r²SCAN with HSE06's shift gives a-SiB1.474C2.789 (2.455 g/cm3) (remark: a learned potential made the glass; this method failed a lab check: refractive index) a real part of the refractive index at 633 nm of 2.922.

r2SCAN meta-GGA predicts that tetragonal La2MnIr3P4 (P-4m2) has a DOS at the Fermi level (SOC included) of 0.33 per eV per atom and a SOC-corrected cohesive energy of 5.48 eV per atom.

r2SCAN meta-GGA gives orthorhombic TlTiWO5F (Ima2) a number of 6s electrons per thallium atom in filled states of 1.9, a thallium 6s band centre (filled states only, valence band top at zero) of -2.32 eV, a number of 6p electrons per thallium atom in filled states of 0.4, a thallium 6p band centre (filled states only, valence band top at zero) of -2.23 eV, a number of 3d electrons per titanium atom in filled states of 1.9 and a titanium 3d band centre (filled states only, valence band top at zero) of -3.09 eV.

r2SCAN meta-GGA predicts that tetragonal CuSc3N2S2 (P-4m2) (remark: doubtful) has a lowest zone-centre optic mode frequency (negative when imaginary) of 64.08 1/cm.

r2SCAN meta-GGA predicts that trigonal CaZn2N2 (P-3m1) has an E_form of -0.53 eV per atom.

r²SCAN+rVV10 predicts that Hf3Al3C5 (0001) (P63/mmc)/Ru (0001) (P63/mmc) has a work of separation of 4.08 J/m2, a shortest interatomic distance across the interface of 2.45 Å and a contact potential of -1.40 eV.

r²SCAN with HSE06 band edges predicts that F on O's site in YScO3 (Ibca) (site 16f at 0.11 0.15 0.87) has a luminescence band width at 300 K for capture of a hole by the defect with charge 0 of 0.68 eV.

r2SCAN meta-GGA gives LiEu2Ge3 (Pnnm) a d ln μ/d ln V of the magnetic moment μ of 0.05 and a K of 47.5 GPa.

r2SCAN meta-GGA predicts that La4Mg3Ni2 (P2/m) has a stiffness matrix element C46 of -2.2 GPa.

r²SCANh, of the electrons alone, at long wavelengths predicts that ZnMoO4 (P2/c) has a birefringence of 0.215 and an index of refraction of 2.248.

r2SCAN meta-GGA gives a (011) slab of orthorhombic Y6Mg5Bi (Immm) (top layer Mg, then Y, Mg, Y, Mg and Y) a workfunction of 3.24 eV.

r²SCAN+rVV10 predicts that monoclinic Y3Te2Se (C2/m) has a spectral extent of optical hyperbolicity of 0.33 eV and an absorptive part ε2 of the interband dielectric function averaged from 800 to 2500 nm of 26.

r²SCAN+U gives Ca2ZrMoO6 (P21/c) a K/μ of 1.94, a longitudinal sound velocity vL of 7.70 km s⁻¹, a transverse sound velocity of 4.26 km s⁻¹, an average acoustic velocity of 4.74 km s⁻¹, a θD of 609 K and a κL,min of 1.7 W/m-K.

r2SCAN meta-GGA gives Dy2CoGa8 (P4/mmm) (remark: metallic, and in good metals electrons carry most of the heat) a K/μ of 1.62, a longitudinal sound velocity vL of 4.43 km s⁻¹, a transverse sound velocity of 2.58 km s⁻¹, an average acoustic velocity of 2.86 km s⁻¹, a θD of 328 K and a κL,min of 0.79 W/m-K.

r²SCAN+U+rVV10 predicts that a (011) slab of orthorhombic CuTcO4 (Pna21) has a surface energy per unit area of 0.28 J/m2.

r2SCAN meta-GGA gives Zr8Co2Pt (C2/m) a DOS at the Fermi level (SOC included) of 0.80 per eV per atom and a SOC-corrected cohesive energy of 5.63 eV per atom.